{"formula": "Mg₃CdF₈", "sg": "Cmmm", "xc": "DFT (PBEsol)", "cell volume V [Å³]": 288.7, "number of formula units Z": 2}
{"formula": "Tl₃USb₂Se₆", "sg": "C2/m", "xc": "r2SCAN+rVV10", "cell volume V (Z = 2) [Å³]": 696.7}
{"formula": "Hf₃LiAl₂", "sg": "P4/mmm", "xc": "DFT (LDA)", "cell volume V (6 atoms) [Å³]": 107.1}
{"formula": "Ti₂InS", "sg": "R3m", "xc": "r2SCAN+rVV10", "cell volume V (hexagonal axes) [Å³]": 210.6, "number of atoms in the cell": 12}
{"formula": "L12 FePd3", "sg": "Pm-3m", "xc": "revPBE", "cell volume V [Å³]": 60.06, "number of formula units Z": 1, "volume per atom [Å³]": 15.01}
{"formula": "Cs₃NiBr₅", "sg": "I4/mcm", "xc": "DFT (PBE)", "cell volume V [Å³]": 1505, "number of formula units Z": 4}
{"formula": "CaNdV₂O₅", "sg": "P4/mmm", "xc": "PET-OMat-S (machine-learned potential)", "cell volume V [Å³]": 117.3, "number of formula units Z": 1}
{"formula": "rutile GeO2", "sg": "P42/mnm", "xc": "DFT (r2SCAN)", "cell volume V (6 atoms) [Å³]": 56.06}
{"formula": "MgCr₅O₈", "sg": "F4̄3m", "xc": "r2SCAN-L", "cell volume V [Å³]": 594.1, "number of atoms in the cell": 56}
{"formula": "ScRhBi", "sg": "F-43m", "xc": "DFT (r2SCAN)", "cell volume V (Z = 4) [Å³]": 263.3}
{"formula": "ordered Ge₀.₅Si₂.₅C", "sg": "Amm2", "xc": "mBEEF", "cell volume V [Å³]": 239.5, "number of atoms in the cell": 16, "volume per atom [Å³]": 14.97}
{"formula": "Ba₂ZnSi", "sg": "R3m", "xc": "PET-OMAD-S (machine-learned potential)", "cell volume V (hexagonal axes) [Å³]": 429.9, "number of formula units Z": 3}
{"formula": "CaZn₂In", "sg": "Fm3̄m", "xc": "PET-OMAD-S (machine-learned potential)", "cell volume V (16 atoms) [Å³]": 315.2}
{"formula": "TiW₅", "sg": "C2/m", "xc": "PET-OMAD-S (machine-learned potential)", "cell volume V (12 atoms) [Å³]": 187.7, "volume per atom [Å³]": 15.64}
{"formula": "PdPtS2", "sg": "P-3m1", "xc": "revPBE", "cell volume V (4 atoms) [Å³]": 68.61, "volume per atom [Å³]": 17.15}
{"formula": "BaSr₄MgSiTe₄", "sg": "P4/nmm", "xc": "DFT (r2SCAN)", "cell volume V [Å³]": 787.8, "number of atoms in the cell": 22}
{"formula": "In₈(AsBrF₅)(AsF₆)₇", "sg": "P1", "xc": "DFT (r2SCAN)", "cell volume V [Å³]": 1006, "number of formula units Z": 1}
{"formula": "TiCrN₂", "sg": "P4/mmm", "xc": "DFT (PBE)", "cell volume V [Å³]": 37.06, "number of formula units Z": 1}
{"formula": "Ag₂In₂Si", "sg": "Cm", "xc": "DFT (PBEsol)", "cell volume V (Z = 2) [Å³]": 195.5, "volume per atom [Å³]": 19.55}
{"formula": "Ga", "sg": "Fmmm", "xc": "DFT (LDA)", "cell volume V (8 atoms) [Å³]": 143.5}
{"formula": "AgCd3", "sg": "P-6m2", "xc": "DFT (r2SCAN)", "cell volume V [Å³]": 80.28, "number of atoms in the cell": 4}
{"formula": "NaLiCu₂Te₂", "sg": "P3̄m1", "xc": "PET-OMat-S (machine-learned potential)", "cell volume V [Å³]": 127.5, "number of formula units Z": 1, "volume per atom [Å³]": 21.25}
{"formula": "hexagonal hafnium diboride", "xc": "SOGGA", "cell volume V [Å³]": 29.06, "number of formula units Z": 1}
{"formula": "K2PbS2", "sg": "P31m", "xc": "HSEsol", "cell volume V [Å³]": 442.3, "number of formula units Z": 3}